First-principles data

Crystal	Space group	Theory	Remark	Result
(TiO2)0.73(HfO2)0.27 glass	-	r2SCAN+rVV10	a learned potential made the glass	vibrational entropy at 300 K 2.14 k_B per atom; zero-point energy 73.3 meV/atom
CaThNb2O8	C2	r2SCAN, quasi-harmonic to first order, at constant pressure, with the electrons' part, if any	-	heat capacity at constant pressure at 300 K by r2SCAN 236 J/(mol K)
Tb3Mn3Ga2Si	P-62m	r2SCAN	-	energy above hull 30 meV/atom; states at Fermi level 0.46 per eV per atom; unenhanced Sommerfeld coefficient 9.81 mJ/(mol K²); density 7.39 g/cm³; net moment without 4f moments 0.00 μB per formula unit
Y4CoBi	P21/c	r2SCAN	-	energy above hull 54 meV/atom; cohesive energy 4.31 eV/atom; states at Fermi level 0.41 per eV per atom; unenhanced Sommerfeld coefficient 5.76 mJ/(mol K²); density 6.35 g/cm³; formation energy with spin-orbit coupling -0.379 eV/atom
V3RuRh6	P21/m	r2SCAN	-	energy above hull 41 meV/atom; cohesive energy 5.66 eV/atom; states at Fermi level 0.73 per eV per atom; unenhanced Sommerfeld coefficient 17.2 mJ/(mol K²); density 10.72 g/cm³
Co3Ga4	R-3m	r2SCAN	-	isochoric heat capacity (50 K) 37.1 J/(mol K); isochoric heat capacity (100 K) 101.5 J/(mol K); isochoric heat capacity (200 K) 149.8 J/(mol K); isochoric heat capacity (298 K) 162.4 J/(mol K); isochoric heat capacity (600 K) 171.5 J/(mol K); isochoric heat capacity (1000 K) 173.6 J/(mol K)
BePbPAs	I212121	PBEsol	-	lowest optical phonon at the zone centre (negative if imaginary) 60.55 cm⁻¹; mean linear thermal expansion coefficient at 300 K 5.324 10⁻⁶/K; mean Grüneisen parameter at 300 K 0.630; heat capacity at constant pressure at 300 K 86.40 J/(mol K); entropy at 298.15 K 119.20 J/(mol K)
MgV2Ga4	I4/mmm	r2SCAN	-	energy above hull 0.0 meV/atom; cohesive energy 3.48 eV/atom; states at Fermi level 0.18 per eV per atom; unenhanced Sommerfeld coefficient 2.94 mJ/(mol K²); density 6.06 g/cm³
ThAu2Ge2	I4/mmm	r2SCAN	-	energy above hull 72 meV/atom; cohesive energy 4.58 eV/atom; states at Fermi level 0.31 per eV per atom; unenhanced Sommerfeld coefficient 3.65 mJ/(mol K²); density 12.54 g/cm³; formation energy with spin-orbit coupling -0.480 eV/atom
HfTiIr4Ga2	Cmmm	PBEsol+DMFT	-	electronic heat capacity coefficient γ 4.464 mJ/(mol K²)
LaCo4Si	Cmmm	r2SCAN	-	energy above hull 144 meV/atom; cohesive energy 4.76 eV/atom; states at Fermi level 0.59 per eV per atom; unenhanced Sommerfeld coefficient 8.28 mJ/(mol K²); density 7.56 g/cm³
BaPdGe2	Cmcm	r2SCAN, harmonic, at constant volume	-	harmonic heat capacity at 298 K by r2SCAN 96.8 J/(mol K)
Y4MnGe8	Pmm2	r2SCAN	-	energy above hull 55 meV/atom; cohesive energy 4.52 eV/atom; states at Fermi level 0.32 per eV per atom; unenhanced Sommerfeld coefficient 9.9 mJ/(mol K²); density 6.10 g/cm³
W2AlB	P63/mmc	r2SCAN	-	energy above hull 123 meV/atom; cohesive energy 6.57 eV/atom; states at Fermi level 0.52 per eV per atom; unenhanced Sommerfeld coefficient 4.92 mJ/(mol K²); density 12.42 g/cm³; formation energy with spin-orbit coupling -0.124 eV/atom
ErCrO4	I41/a	PBEsol+DMFT	-	electronic heat capacity coefficient γ 27.942 mJ/(mol K²)
FeSi2	P4/mmm	PBEsol+DMFT	-	electronic heat capacity coefficient γ 2.541 mJ/(mol K²)